First-principles data

Compound; Space group; System; Functional; (S²σ/τ)_max at room temperature [×10¹⁰ W/(m K² s)]; (S²σ/τ)_max at T = 600 K [×10¹⁰ W/(m K² s)]; (S²σ/τ)_max at T = 900 K [×10¹⁰ W/(m K² s)]
tetragonal CaCuSF; P4/nmm, No. 129; free holes; r2SCAN+SOC; 17; 30; 38
tetragonal Ta₃Ga₂; P4/mbm, No. 127; free holes; HSE06+SOC; 1.8; 6.9; 13